Compound & Symmetry & Theory & Result \\
\hline
CsCl-type BePd & - & DFT-PBE & unit-cell volume (Z = 1) 22.63 Å³ \\
SrCa5S6 & C2/m & r²SCAN+D3(BJ)-ATM & unit cell volume (24 atoms) 564.1 Å³ \\
Sr2Pt4Ga3Ge & P-4m2 & DFT-r2SCAN & unit cell volume 197.6 Å³; number of atoms in the cell 10 \\
Zr2Si7 & C2/m & DFT-r2SCAN & unit cell volume (Z = 4) 686.2 Å³ \\